Computed values

Mg4PbSi (space group P4/mmm) was studied in PET-OMAD-S (machine-learned potential), where its polycrystalline transverse sound velocity equals 2.804 km/s and its elastic Debye temperature θD equals 321.9 K.

wurtzite zinc sulfide (space group P6_3mc, No. 186) (uniaxial [0001] strain of +1.6%) was studied in PBEsol, where its polycrystalline transverse sound velocity equals 2.858 km/s and its elastic Debye temperature θD equals 354.4 K. In the lab, unstrained ZnS (phase not stated) shows a Debye temperature of 315 K (calorimetric, low-temperature limit). In the lab, unstrained ZnS (sphalerite, F-43m) shows a transverse speed of sound of 2.56 km/s (mean value for mineral).

Within PBEsol, SnW3O8 (space group Immm, No. 71) is found to have a polycrystalline transverse sound velocity of 3.085 km/s and an elastic Debye temperature θD of 455.7 K.

Within PET-OMAD-S (machine-learned potential), L1₂-ordered AgPd3 is found to have a polycrystalline transverse sound velocity of 1.900 km/s and an elastic Debye temperature θD of 258.9 K.

Within PBEsol, ordered Cd0.5Zn0.5S (space group P-4m2, No. 115) (biaxial ε∥ = +2.4%, (001) plane) is found to have a polycrystalline transverse sound velocity of 2.301 km/s and an elastic Debye temperature θD of 273.8 K.

Within PET-OMAD-S (machine-learned potential), Sn3SiO8 (space group Immm) is found to have a polycrystalline transverse sound velocity of 3.779 km/s and an elastic Debye temperature θD of 564.2 K.

Within PBE+D3, K4ZnAsP (space group R3m, No. 160) is found to have a polycrystalline transverse sound velocity of 1.858 km/s and an elastic Debye temperature θD of 189.0 K.

cubic gallium antimonide (biaxial ε∥ = +1.2%, (001) plane) was studied in PBEsol, where its polycrystalline transverse sound velocity equals 2.361 km/s and its elastic Debye temperature θD equals 254.1 K. Experimentally, unstrained GaSb (F-43m) has a transverse speed of sound of 2.52 km/s and a Debye temperature of 266 K.